Simulation summary

- ScTiNi2 (space group Fm-3m): DFT (r2SCAN) conventional cell volume (16 atoms) 230.9 Å³, volume per atom 14.43 Å³
- Al₄Se₃S (space group P3m1): PET-OMAD-S+D3(BJ) (machine-learned potential) volume of the unit cell 180.2 Å³, number of formula units Z 1, volume per atom 22.52 Å³
- Ti₅Nb₄ (space group Fmmm): hybrid DFT (HSE06) volume of the conventional unit cell 626.3 Å³, number of atoms in the cell 36, volume per atom 17.40 Å³
- In₂HfS₃ (space group P2₁/m): hybrid DFT (HSE06) volume of the unit cell 313.4 Å³, number of atoms in the cell 12
- Zn₄SeTe₃ (space group P4̄m2): Stillinger-Weber (force field) conventional cell volume 215.6 Å³, number of formula units Z 1
- VCr (space group Pm3̄m): BLYP unit cell volume (2 atoms) 25.47 Å³, volume per atom 12.73 Å³
- AgGaSnTe₄ (space group I4̄): r2SCAN+rVV10 conventional cell volume 459.9 Å³, number of atoms in the cell 14, volume per atom 32.85 Å³
- Ag₃HgVO₄ (space group P1): DFT (r2SCAN) unit-cell volume 138.3 Å³, number of formula units Z 1, volume per atom 15.37 Å³
- Ti13Al3H4 (space group Im-3m): DFT (r2SCAN) unit cell volume 544.4 Å³, number of formula units Z 2, volume per atom 13.61 Å³
- NiSc₂O₅ (space group C2/c): r2SCAN+U unit cell volume 324.2 Å³, number of formula units Z 4, volume per atom 10.13 Å³
- Ge₅C₃ (space group P4̄m2): DFT (PBEsol) volume of the conventional unit cell (Z = 1) 118.2 Å³
- Ba₂PdCd (space group Amm2): DFT (r2SCAN) unit cell volume 288.6 Å³, number of atoms in the cell 8
- La₅ScAg₄ (space group P4/mmm): DFT (r2SCAN) unit cell volume 284.9 Å³, number of atoms in the cell 10
- TiTaCo₅Pt (space group Pmm2): DFT (r2SCAN) unit-cell volume (Z = 1) 96.46 Å³, volume per atom 12.06 Å³
- rutile TiO2 (space group P42/mnm): DFT (PBEsol) conventional cell volume (6 atoms) 61.95 Å³
- mullite-type Bi₂Ga₄O₉: vdW-DF2 unit-cell volume (30 atoms) 430.5 Å³